Calculated properties

Formula; Space group; Method; Remark; Volume of the unit cell (6 atoms) [Å³]; Volume per atom [Å³]
VMoS₄; P6̄m2; LDA; doubtful; 98.15; 16.36